Simulation summary

When triclinic Sr₂(Se₂O₅)(SeO₃) in P-1, triclinic is calculated with HSE06, the calculated minimum direct band gap is 4.98 eV and the calculated E_g^SOC is 4.94 eV.